RuSi2Y3 (space group Pnma, no. 62) by DFT (r2SCAN) -> volume of the conventional unit cell (Z = 4) 541.2 Å³
sulvanite-type Cu3VTe4 (space group P-43m) by DFT (r2SCAN) -> volume of the conventional unit cell 205.9 Å³, number of formula units Z 1, volume per atom 25.74 Å³
AlFe (space group P4/mmm, no. 123) by DFT (r2SCAN) -> volume of the conventional unit cell 25.18 Å³, number of atoms in the cell 2
Br4Nb (space group C2/m, no. 12) by vdW-DF-cx -> volume of the conventional unit cell (20 atoms) 542.1 Å³, volume per atom 27.10 Å³
B2 AgMg by DFT (PBE) (remark: doubtful) -> volume of the conventional unit cell 37.02 Å³, number of formula units Z 1
B3 AlP by DFT (r2SCAN) -> volume of the conventional unit cell (8 atoms) 164.2 Å³
NPY10 (space group P2/m, no. 10) by SG4 -> volume of the conventional unit cell (12 atoms) 334.2 Å³
vacancy-ordered double perovskite Cl6Rb2Zr by DFT (PBEsol) -> volume of the conventional unit cell 1035 Å³, number of formula units Z 4
MnPt5 (space group C2/m, no. 12) by DFT (r2SCAN) -> volume of the conventional unit cell 181.6 Å³, number of atoms in the cell 12, volume per atom 15.13 Å³
Sb3AsSe5S (space group P3m1) by r²SCAN+rVV10 -> volume of the conventional unit cell (10 atoms) 260.1 Å³
Cu2ScGaO4 (space group P-3m1) by DFT (PBEsol) -> volume of the conventional unit cell (Z = 1) 93.81 Å³
AlCsOS (space group Imma, no. 74) by MACE-MPA-0 (machine-learned potential) -> volume of the conventional unit cell 389.9 Å³, number of atoms in the cell 16
LiO8V3 (space group P2_1/m, no. 11) by DFT (PBEsol) -> volume of the conventional unit cell 269.5 Å³, number of formula units Z 2
BaS23SrY26Zn5 (space group P4/mmm, no. 123) by DFT (r2SCAN) -> volume of the conventional unit cell 1254 Å³, number of formula units Z 1, volume per atom 22.39 Å³
Eu3P6Si4 (space group P2_1/m, no. 11) by DFT (r2SCAN) -> volume of the conventional unit cell 564.2 Å³, number of atoms in the cell 26
Co2GaLa (space group Pnma, no. 62) by DFT (PBE) -> volume of the conventional unit cell 285.1 Å³, number of atoms in the cell 16
β-Mg2Si by DFT (PBEsol) -> volume of the conventional unit cell 253.0 Å³, number of formula units Z 4
Cu7Sn (space group Fm-3m, no. 225) by SevenNet-0 (machine-learned potential) -> volume of the conventional unit cell (32 atoms) 423.4 Å³
TaCo4Ge4 (space group P63mc) by DFT (r2SCAN) -> volume of the conventional unit cell 255.1 Å³, number of atoms in the cell 18
Br6KMnPu (space group P-31c, no. 163) by r²SCAN+U+rVV10 -> volume of the conventional unit cell (Z = 2) 615.4 Å³, volume per atom 34.19 Å³
LiScAl2 (space group F-43m) by DFT (PBE) -> volume of the conventional unit cell 274.2 Å³, number of formula units Z 4
O3TiY (space group Pnma, no. 62) by r²SCAN+U -> volume of the conventional unit cell 285.8 Å³, number of atoms in the cell 20
SrPd2SnP (space group I4mm) by PET-OMAD-S (machine-learned potential) -> volume of the conventional unit cell 200.9 Å³, number of formula units Z 2
TiMnIr2 (space group Fm-3m) by DFT (r2SCAN) -> volume of the conventional unit cell 231.7 Å³, number of atoms in the cell 16, volume per atom 14.48 Å³
Pb4STe3 (space group R3m, no. 160) by DFT (PBEsol) -> volume of the conventional unit cell (hexagonal axes) 974.6 Å³, number of atoms in the cell 24, volume per atom 40.61 Å³
BrCaI5In2Pb (space group P1, no. 1) by DFT (PBEsol) -> volume of the conventional unit cell 415.0 Å³, number of atoms in the cell 10
B14MgMn (space group Imma, no. 74) by DFT (r2SCAN) -> volume of the conventional unit cell (64 atoms) 501.1 Å³
NaNbTe2 (space group P-6m2) by SCAN -> volume of the conventional unit cell 101.4 Å³, number of formula units Z 1
AgAuCdS4Si (space group I-4, no. 82) by DFT (r2SCAN) -> volume of the conventional unit cell 353.0 Å³, number of formula units Z 2
AuBrCl3K2 (space group Amm2, no. 38) by hybrid DFT (HSE06) -> volume of the conventional unit cell 446.1 Å³, number of formula units Z 2
CaGa6La2 (space group P6/mmm, no. 191) by DFT (r2SCAN) -> volume of the conventional unit cell (Z = 1) 212.7 Å³, volume per atom 23.63 Å³
In8O19Ra8 (space group Cm, no. 8) by DFT (r2SCAN) -> volume of the conventional unit cell 1265 Å³, number of formula units Z 2